Computed values

With SevenNet-0 (machine-learned potential), we obtain for SmKO2 (space group P63/mmc) a volume of the conventional unit cell (8 atoms) of 162.6 Å³.

With DFT-PBEsol, we obtain for Au2Pb (space group Fd-3m, #227) a volume of the conventional unit cell of 503.3 Å³ and a number of atoms in the cell of 24.

With DFT-HSE06, we obtain for YGa (space group Cmcm, #63) a volume of the conventional unit cell (8 atoms) of 192.8 Å³ and a volume per atom of 24.10 Å³.

With WC, we obtain for Na3AuS2 (space group R-3c, #167) a volume of the conventional unit cell (hexagonal axes, 36 atoms) of 841.8 Å³.

With SevenNet-l3i5 (machine-learned potential), we obtain for PbZnS2 (space group R-3m, #166) a volume of the conventional unit cell (hexagonal axes) of 256.7 Å³, a number of atoms in the cell of 12 and a volume per atom of 21.40 Å³.

Calculations on orthorhombic I (space group Cmce, #64) with PBEsol+D3(BJ) yield a volume of the conventional unit cell (8 atoms) of 285.3 Å³ and a volume per atom of 35.66 Å³.

With DFT-r2SCAN, we obtain for K3Mg2US6 (space group C2/m) a volume of the conventional unit cell of 572.4 Å³ and a number of atoms in the cell of 24.

Calculations on Rb3ScSb2 (space group Ibam, #72) with r2SCAN+rVV10 yield a volume of the conventional unit cell (Z = 4) of 1026 Å³ and a volume per atom of 42.77 Å³.

Calculations on CsYbS2 (space group P63/mmc, #194) with DFT-HSE06 yield a volume of the conventional unit cell (Z = 2) of 222.5 Å³.

Calculations on ScInO3 (space group I4/mcm, #140) with MACE-MPA-0+D3(BJ) (machine-learned potential) yield a volume of the conventional unit cell of 258.6 Å³, a number of formula units Z of 4 and a volume per atom of 12.93 Å³.

With DFT-PBEsol, we obtain for GeAs (space group I4mm, #107) a volume of the conventional unit cell of 79.63 Å³ and a number of formula units Z of 2.

Calculations on Sc3Rh4Cu (space group R-3m) with DFT-r2SCAN yield a volume of the conventional unit cell (hexagonal axes, 24 atoms) of 370.4 Å³.

With DFT-r2SCAN, we obtain for double perovskite Ba2NiWO6 a volume of the conventional unit cell (40 atoms) of 525.6 Å³.

With MACE-MPA-0 (machine-learned potential), we obtain for ferberite (FeWO4) a volume of the conventional unit cell of 144.6 Å³, a number of formula units Z of 2 and a volume per atom of 12.05 Å³.

Calculations on PdAs2O6 (space group P-31m) with MACE-MPA-0 (machine-learned potential) yield a volume of the conventional unit cell (9 atoms) of 99.80 Å³.

Calculations on Fr2NiF6 (space group Fm-3m, #225) with PET-MAD-S 1.6 (machine-learned potential) yield a volume of the conventional unit cell (36 atoms) of 719.9 Å³ and a volume per atom of 20.00 Å³.

With DFT-r2SCAN, we obtain for Hf4GaC2Te (space group Amm2, #38) a volume of the conventional unit cell of 268.8 Å³ and a number of atoms in the cell of 16.

Calculations on K2PtCl4 (space group P4/mmm) with DFT-r2SCAN yield a volume of the conventional unit cell (7 atoms) of 204.0 Å³.

Calculations on LaPd2 (space group P6/mmm, #191) with DFT-PBEsol yield a volume of the conventional unit cell (Z = 1) of 65.16 Å³.

Calculations on ordered GeSe0.5Te0.5 (space group Cm, #8) with DFT (LDA) yield a volume of the conventional unit cell (8 atoms) of 187.9 Å³.

Calculations on CaHPO4 (space group P1) with DFT-r2SCAN yield a volume of the conventional unit cell (28 atoms) of 309.4 Å³ and a volume per atom of 11.05 Å³.

With DFT-PBEsol, we obtain for GeSiC2 (space group P3m1, #156) a volume of the conventional unit cell of 44.41 Å³ and a number of formula units Z of 1.

With DFT-PBE, we obtain for Li3N (space group P6/mmm) a volume of the conventional unit cell (Z = 1) of 44.20 Å³.

With DFT-r2SCAN, we obtain for Zn3Ga2N4 (space group P63/mmc, #194) a volume of the conventional unit cell (Z = 2) of 208.4 Å³ and a volume per atom of 11.58 Å³.